Calculated properties

| compound | space group | theory | n⊥c (λ = 589 nm) | RI at 589 nm (along c) |
|---|---|---|---|---|
| RbInThCl6 | P-31c | r2SCAN+rVV10 shifted to the HSE06 gap | 1.83 | 1.78 |